Task: estimate the r²SCAN result for Co2N (dicobalt nitride) (space group Pn-3m).
Answer: net spin moment 0.00 μB/atom

Q: What does r²SCAN give for Al3IrSr (space group Imma)?
A: The E_form is -0.62 eV atom⁻¹.

Q: What does PET-OMat-S (machine-learned potential) give for Al3IrTa2 (space group P63/mmc)?
A: The K_0 is 175 GPa.

Q: What does PBEsol give for Ge2Si5C5Sn2 (space group R3m)?
A: The atomic volume is 14.5 Å^3/atom.

Task: estimate the r2SCAN+rVV10 result for FrVTe2 (space group C2/c).
Answer: abs(m_spin) on V (SOC) 1.98 μ_B and net spin moment with SOC 2.01 μB per formula unit

Q: What does r²SCAN give for Ru4SbZr3 (space group R-3m)?
A: The Zr 4d orbital occupancy per atom is 2.9, the centre of gravity of the occupied Zr 4d states with respect to the Fermi energy is -3.32 eV, the Ru 4d orbital occupancy per atom is 7.5, the centre of gravity of the occupied Ru 4d states with respect to the Fermi energy is -3.01 eV, the Sb 5s orbital occupancy per atom is 1.4 and the centre of gravity of the occupied Sb 5s states with respect to the Fermi energy is -11.41 eV.

Task: estimate the HSE06 result for an O_N-N_i pair in wurtzite aluminum nitride (space group P63mc) (remark: O_N–N_i(+3) is lower with its parts further apart; the host may rearrange around O_N–N_i(+3); shallow levels aren't counted).
Answer: maximum stable charge 3 e

Task: estimate the r2SCAN+rVV10 with HSE06 band edges result for Ge_P in AsIn3P2 (space group Cc) (Wyckoff site 4a, (x, y, z) = (0.38, 0.25, 0.63), atomic chemical potentials minimizing the defect formation energy).
Answer: defect formation energy at mid-gap 0.66 eV

Task: estimate the r²SCAN result for CoPtSi4Y2 (space group Amm2).
Answer: K_0 135 GPa

Q: What does vdW-DF2 give for the (100) surface of Bi2O2Se (bismuth oxyselenide) (space group C2/c) (12.4 Å thick)?
A: The surface ionization energy is 4.62 eV.
Experiment gives Bi2O2Se (I4/mmm) a surface ionisation energy of 5.1 eV (n-type, valence band level).

Task: estimate the MACE-MPA-0+D3(BJ) (machine-learned potential) result for monoclinic dicopper tin trisulfide (uniaxial strain ∥ [001]: -1%).
Answer: wavenumber of the lowest-lying optical phonon at the Brillouin zone centre (negative if imaginary) 53.84 cm^-1

Q: What does r²SCAN give for Ni2PtSi (space group Fmmm)?
A: The Fermi-level DOS projected onto Ni 3d orbitals (per eV per Ni atom) is 0.42, the Fermi-level DOS projected onto Pt 5d orbitals (per eV per Pt atom) is 0.20 and the Fermi-level DOS projected onto Si 3p orbitals (per eV per Si atom) is 0.064.

Task: estimate the r2SCAN+rVV10 with HSE06 band edges result for V_Te in Ga2Te5 (digallium pentatelluride) (space group Cmc21) (4a site at (0, 0.14, 0.57)) (remark: further charges may be stable).
Answer: transition level (0/2-) above E_v 1.03 eV and transition level (0/2-) below E_c 0.21 eV

Task: estimate the PET-OMAD-S (machine-learned potential) result for O6ScY3 (space group R-3) (+2.25% biaxial (10-10) strain at constant perpendicular cell length).
Answer: E_strain 14.31 meV/atom and mean in-plane stress (negative in compression) 7.027 GPa

Task: estimate the r²SCAN result for C2PaTa (space group Pnma).
Answer: atomic volume 13.8 Å^3/atom

Task: estimate the LDA result for Al2InTe3 (space group C2/m).
Answer: hole effective mass (harmonic mean over directions) 0.428 mₑ

Q: What does r²SCAN give for HfP4ScY2 (space group P2/m)?
A: The calculated band gap is 0.00 eV.

Task: estimate the HSE06+SOC result for electrons in Al2GaN3 (space group Cc).
Answer: Seebeck coefficient (1e+18 cm⁻³ doping, 300 K) -454 uV/K, Seebeck coefficient (1e+19 cm⁻³ doping, 300 K) -266 uV/K, Seebeck coefficient (1e+20 cm⁻³ doping, 300 K) -112 uV/K and Seebeck coefficient (1e+21 cm⁻³ doping, 300 K) -29 uV/K

Task: estimate the r2SCAN+rVV10 result for BiSe6Tl3Y2 (space group C2/m).
Answer: Y–Se nearest-neighbor distance 2.87 Å, Bi–Se nearest-neighbor distance 2.94 Å and Tl–Se nearest-neighbor distance 3.24 Å

Task: estimate the r²SCAN result for Y3Ag2Al4 (space group C2/m).
Answer: absorption cross section per unit volume of a small sphere in water from 400 to 700 nm 19 μm²/μm³ and absorption cross section per unit volume of a small sphere in water from 700 to 1350 nm 5.3 μm²/μm³

Task: estimate the r2SCAN+rVV10 with HSE06 band edges result for a Fm-3m Ni(100)/P43212 ZnP2(001) Schottky contact (remark: this method failed a lab check: a barrier's change between two metals on one substrate).
Answer: electron Schottky barrier 0.914 eV and hole Schottky barrier 1.21 eV

Q: What does PBEsol give for Co3Ni (space group P63/mmc)?
A: The net spin moment is 1.36 μB/atom.

Task: estimate the r2SCAN shifted to the HSE06 gap result for Cu3Ge4Na2O12 (space group P-1).
Answer: n(0) 1.78, high-frequency dielectric constant ε_∞ 3.17, refractive index at 589 nm 1.81, long-wavelength Δn 0.127, Δn at 589 nm 0.153 and V_d 31

Task: estimate the HSE06 result for a Sb_Sn-Ta_Sn pair in rutile tin dioxide (remark: at or just beyond a band edge in HSE06).
Answer: transition level (2+/0) above E_v 2.99 eV and transition level (2+/0) below E_c -0.15 eV

Q: What does r2SCAN+U give for BaNi2O7Sn2 (space group I4/mmm)?
A: The energy above the convex hull is 49 meV/atom, the calculated density is 6.86 g/cc and the ΔH_f (incl. SOC) is -1.913 eV atom⁻¹.

Q: What does PBEsol give for OPb2Se (space group P4/nmm)?
A: The E_form is -0.65 eV atom⁻¹.

Task: estimate the r2SCAN shifted to the HSE06 gap result for AcAlO6Os (space group P312).
Answer: real part of the refractive index at 589 nm with the electric field perpendicular to c 2.09 and refractive index n in the crystallographic c direction at λ = 589 nm 1.66

Q: What does r2SCAN+rVV10 give for I41/amd TiO2(112) covered by Fm-3m MgSe(100)?
A: The separation work is 1.16 J/m^2, the shortest interatomic distance across the interface is 1.99 Å and the interfacial dipole energy is -0.820 eV.

Q: What does r2SCAN+rVV10 give for Ag4AlS8Y3 (space group C2/m)?
A: The Al–S nearest-neighbor distance is 2.41 Å, the Ag–S nearest-neighbor distance is 2.51 Å and the Y–S nearest-neighbor distance is 2.69 Å.

Task: estimate the LDA result for AlInZr2 (space group P4/mmm).
Answer: E_form -0.47 eV atom⁻¹

Q: What does MEAM (force field) give for TiV3(010) surface (space group Cmcm) (8.6 Å thick)?
A: The specific surface energy is 2.58 J/m^2.

Task: estimate the r2SCAN+rVV10 result for C5H11N (space group P21/c).
Answer: m*_h,b 3.7 mₑ, hole effective mass at 3° from the a* axis 4.0 mₑ and m_h at 3° to [001] 46 mₑ